{"formula": "tetragonal barium tungstate", "xc": "DFT (PBE)", "unit cell volume [Å³]": 422.3, "number of formula units Z": 4}
{"formula": "AlGeP", "sg": "P3m1", "xc": "DFT (PBEsol)", "volume of the conventional unit cell [Å³]": 127.7, "number of atoms in the cell": 6}
{"formula": "triclinic TiNb2O5", "sg": "P-1", "xc": "r2SCAN+U", "unit cell volume (Z = 4) [Å³]": 397.4}
{"formula": "cubic AgCuBi", "sg": "F-43m", "xc": "HISS", "volume of the conventional unit cell [Å³]": 253.5, "number of formula units Z": 4}
{"formula": "orthorhombic SiAsCl", "sg": "Pmn21", "xc": "rev-vdW-DF2", "cell volume [Å³]": 149.3, "number of formula units Z": 2}
{"formula": "palladium (Pd)", "xc": "optB86b-vdW", "unit cell volume (4 atoms) [Å³]": 59.50}
{"formula": "triclinic C7H6N4Se3", "sg": "P-1", "xc": "rVV10", "unit-cell volume [Å³]": 513.0, "number of formula units Z": 2}
{"formula": "triclinic SnGe4CSi14", "sg": "P1", "xc": "GFN1-xTB (tight binding)", "conventional cell volume [Å³]": 427.4, "number of formula units Z": 1}
{"formula": "NaCaCoH6", "sg": "F-43m", "xc": "HSE06 hybrid DFT", "volume of the conventional unit cell (36 atoms) [Å³]": 337.0}
{"formula": "monoclinic Ag2MnGaO4", "sg": "C2/m", "xc": "r2SCAN meta-GGA", "unit cell volume [Å³]": 194.2, "number of atoms in the cell": 16}
{"formula": "Sr4S3Se", "sg": "Pm-3m", "xc": "SCAN+rVV10", "unit cell volume [Å³]": 224.9, "number of atoms in the cell": 8}
{"formula": "rhombohedral CoNi3Si4", "sg": "R3", "xc": "DFT-LDA", "conventional cell volume (hexagonal axes) [Å³]": 254.9, "number of atoms in the cell": 24}
{"formula": "tetragonal AuCd2AlSe4", "sg": "I-42m", "xc": "DFT (PBEsol)", "unit-cell volume (Z = 2) [Å³]": 414.3, "volume per atom [Å³]": 25.90}
{"formula": "CuAuGa2", "sg": "Imm2", "xc": "r2SCAN meta-GGA", "unit cell volume [Å³]": 128.3, "number of formula units Z": 2}
{"formula": "La2AlSi", "sg": "Amm2", "xc": "DFT (PBEsol)", "volume of the conventional unit cell (Z = 2) [Å³]": 210.8, "volume per atom [Å³]": 26.34}
{"formula": "monoclinic C12Cl8N4O2", "sg": "C2/m", "xc": "r2SCAN+D3(BJ)", "cell volume V [Å³]": 822.0, "number of atoms in the cell": 52, "volume per atom [Å³]": 15.81}